First-principles data

| Compound | Space group | Functional | Remark | Calculated energy difference ΔE (absorption onset minus band gap) [eV] | Threshold energy for direct absorption of 10 per micrometer [eV] | Direct optical absorption coefficient α at λ = 589 nm [per μm] | Limiting efficiency of a 0.5-micrometre-thick solar cell based on the direct absorption spectrum [%] |
|---|---|---|---|---|---|---|---|
| trigonal Se1 Te4 Zn5 | P3m1 | r2SCAN shifted to the HSE06 gap+SOC | - | 0.49 | 3.43 | 1.1 | 18.2 |
| trigonal Br6 Li2 Mn1 | P3̄1m | r2SCAN+U+rVV10 shifted to the HSE06 gap | - | 0.15 | 1.49 | 26 | 28.8 |
| monoclinic Co1 Hf1 Na1 S3 | P2₁/m | r2SCAN shifted to the HSE06 gap | - | 0.19 | 1.29 | 12 | 26.7 |
| orthorhombic Ba1 Ga2 S2 Te2 | Cccm | r2SCAN+rVV10 shifted to the HSE06 gap | - | 0.63 | 2.86 | 0.00 | 5.7 |
| monoclinic Ag2 S1 Se2 Zr1 | C2/m | r2SCAN shifted to the HSE06 gap | - | 0.28 | 2.25 | 5.2 | 24.8 |
| monoclinic Ag1 Bi2 F1 O3 | P2₁/m | r2SCAN+rVV10 shifted to the HSE06 gap | - | 0.49 | 3.74 | 0.00 | 3.8 |
| rhombohedral Ir1 K2 Nd2 O7 | R3̄c | r2SCAN shifted to the HSE06 gap | 4f levels left out | 0.10 | 2.26 | 0.31 | 19.1 |
| monoclinic Ba1 F7 Sr2 | C2/m | r2SCAN shifted to the HSE06 gap | - | 0.06 | 2.84 | 0.00 | 6.6 |